Computed values

r2SCAN predicts that trigonal Pd2ThSe2 (P-3m1) has a volume of the unit cell (Z = 1) of 110.2 Å³ and a volume per atom of 22.05 Å³.

PBEsol predicts that orthorhombic SrBaTi2O6 (Pmm2) has a unit cell volume of 122.7 Å³, a number of atoms in the cell of 10 and a volume per atom of 12.27 Å³.

r2SCAN gives hexagonal BaAu5 (P6/mmm) a unit cell volume of 134.2 Å³ and a number of atoms in the cell of 6.

PBEsol predicts that YScIn2N4 (C2/m) has a volume of the unit cell (Z = 2) of 202.1 Å³.

MACE-MPA-0 (machine-learned potential) gives trigonal YScAu2Si2 (P3m1) a unit cell volume (6 atoms) of 113.7 Å³.

optPBE-vdW gives hexagonal Nb4GaC2P (P-6m2) a volume of the conventional unit cell of 114.5 Å³ and a number of formula units Z of 1.

r2SCAN gives Ag2CuSn (P21/m) a volume of the unit cell (8 atoms) of 138.6 Å³.

PBEsol predicts that CuPt-ordered Ga2PAs (R3m) has a unit-cell volume (hexagonal axes) of 256.1 Å³ and a number of formula units Z of 3.

HISS predicts that rhombohedral Pb2Zn3STe4 (R3m) has a unit-cell volume (hexagonal axes, 30 atoms) of 972.8 Å³ and a volume per atom of 32.43 Å³.

PET-OMAD-S (machine-learned potential) predicts that cubic PbSi (Pm-3m) has a unit cell volume (Z = 1) of 45.99 Å³.

GFN1-xTB (tight binding) gives trigonal Al5GaP6 (P31m) a volume of the conventional unit cell (Z = 1) of 259.1 Å³.

PBEsol gives Hg2Zn8SeS5Te4 (R3m) (remark: doubtful: the k-mesh, or the interpolation on it, may be too coarse) a conventional cell volume (hexagonal axes) of 1457 Å³ and a number of atoms in the cell of 60.

PET-OMat-S (machine-learned potential) predicts that orthorhombic NiAg2Al5 (Pmm2) has a volume of the conventional unit cell of 125.1 Å³ and a number of formula units Z of 1.

r2SCAN+D3(BJ) gives monoclinic C20H18 (C2) a cell volume (Z = 2) of 662.7 Å³.

r2SCAN gives AgAuInSb (P3m1) a cell volume V (Z = 1) of 92.40 Å³.

r2SCAN+rVV10 predicts that half-Heusler TiPtGe (F-43m) has a unit cell volume of 208.6 Å³, a number of formula units Z of 4 and a volume per atom of 17.38 Å³.